YRuSi [Pnma], (101) surface; PET-MAD, on structures that it relaxed and DFT didn't (remark: on (101), with the saddle 0.02 eV below the gas); MLIP activation barrier Ea for N2 dissociation from the gas phase at MLIP-optimized geometries 0.00 eV
ZrMoRu2P2 [Pmn21], (120) surface; PET-MAD, on structures that it relaxed and DFT didn't (remark: on (120), nearest to Mo and Ru); MLIP activation barrier Ea for N2 dissociation from the gas phase at MLIP-optimized geometries 0.90 eV; dissociation barrier of adsorbed N2 (MLIP, on MLIP-relaxed structures) 1.80 eV; MLIP transition-state energy for N2 dissociation on MLIP-relaxed structures 0.90 eV; dissociative adsorption energy of N2 with fragments on neighboring sites, relaxed and evaluated with a machine-learned potential -0.53 eV